{"formula": "HfFe₂", "sg": "Fd3̄m", "case": "Zr atom occupying a Hf lattice site (Zr_Hf), substitution level 1/8", "xc": "GGA-PBEsol", "energy of substitution [eV]": 0.15}